First-principles data

Calculations on ReMoP<sub>2</sub> [P-3m1] with PBE yield a unit cell volume (4 atoms) of 57.75 Å³. With r2SCAN, we obtain for Rh<sub>3</sub>Ca<sub>2</sub>Si<sub>5</sub> [C2/c] a unit cell volume (40 atoms) of 657.2 Å³ and a volume per atom of 16.43 Å³. Calculations on CdSiO<sub>3</sub> [R-3] with PET-OMat-S (machine-learned potential) yield a unit cell volume (hexagonal axes, 30 atoms) of 323.6 Å³. With PET-MAD-S 1.6 (machine-learned potential), we obtain for Fr2BaCl4 [I4/mmm] a unit cell volume of 637.2 Å³, a number of formula units Z of 2 and a volume per atom of 45.52 Å³.